Calculated properties

1. intermetallic Au3Ag5 (space group I-4m2, #119): SevenNet-0 (machine-learned potential) unit-cell volume (16 atoms) 289.4 Å³
2. hafnium zirconium carbide Hf2Zr2C (space group P4/mmm, #123): BEEF-vdW cell volume V 96.78 Å³, number of formula units Z 1, volume per atom 19.36 Å³
3. sodium zinc phosphide Na4ZnP2 (space group R-3m, #166): DFT (r2SCAN) conventional cell volume (hexagonal axes) 521.5 Å³, number of atoms in the cell 21
4. Pb2Zn5SeTe6 (space group R3m, #160): DFT (PBEsol) unit cell volume (hexagonal axes, 42 atoms) 1040 Å³